First-principles data

TcAl in P4/nmm was studied in DFT (r2SCAN), where its unit cell volume (Z = 2) equals 55.92 Å³.
MoMnFeAl in P4mm was studied in DFT (PBEsol), where its unit cell volume equals 49.09 Å³, its number of atoms in the cell equals 4 and its volume per atom equals 12.27 Å³.
Within PET-OMat-S (machine-learned potential), Y6Ni2LiCu3Al6 in P-6 is found to have a unit cell volume (Z = 1) of 345.1 Å³ and a volume per atom of 19.17 Å³.
RuNi2Ga in Fm-3m was studied in MACE-MPA-0 (machine-learned potential), where its unit cell volume equals 201.5 Å³, its number of atoms in the cell equals 16 and its volume per atom equals 12.60 Å³.